Formula	Space group	System	Functional	Lowest optical phonon at the zone centre (negative if imaginary) [cm⁻¹]
CsHgBr₃	Pm3̄m, cubic	-	DFT (PBEsol)	28.42
ordered Sn₀.₁₂₅Si₀.₃₇₅Ge₀.₅	P4̄3m, cubic	+2% biaxial strain in (001), no Poisson relaxation	DFT (PBEsol)	72.90
B₂PSb	R3m, rhombohedral	(0001)-plane biaxial strain: +2%	DFT (PBEsol)	146.9
Mo₃Ag	Pm3̄m, cubic	-	DFT-LDA	162.7